Computed values

orthorhombic YPt5Ga2 (Fmmm); r²SCAN; unit cell volume: 512.0 Å³; number of formula units Z: 4; volume per atom: 16.00 Å³
tetragonal Sn4Pb (I4/m); GGA-PBEsol; conventional cell volume: 272.3 Å³; number of atoms in the cell: 10
Pb2Se3S (R-3m); GGA-PBEsol; unit cell volume (hexagonal axes): 979.4 Å³; number of formula units Z: 6
tetragonal NaYCdN2 (P-4m2); LDA; volume of the conventional unit cell (5 atoms): 94.36 Å³
orthorhombic Ba5P4 (Cmce); HSE; conventional cell volume (Z = 4): 1177 Å³
monoclinic AlYO3 (P21/m); HSE; cell volume (Z = 2): 138.7 Å³
NbWS4 (Cm); PBE+D3(BJ); volume of the unit cell: 213.2 Å³; number of formula units Z: 2
rhombohedral Pb2Zn2STe3 (R3m); PET-OMAD-S (machine-learned potential); unit cell volume (hexagonal axes): 775.1 Å³; number of formula units Z: 3; volume per atom: 32.29 Å³
hexagonal CuInS2 (copper indium sulfide) (P63/mmc); GGA-PBE; unit-cell volume (8 atoms): 188.3 Å³
Sc2AlN3 (P-3m1); SevenNet-l3i5 (machine-learned potential); cell volume (6 atoms): 62.71 Å³; volume per atom: 10.45 Å³
Ge5C2F2 (Cmcm); r²SCAN+rVV10; unit cell volume (36 atoms): 571.7 Å³
monoclinic SiSe2 (silicon diselenide) (C2/c); r²SCAN; cell volume (Z = 16): 1254 Å³; volume per atom: 26.13 Å³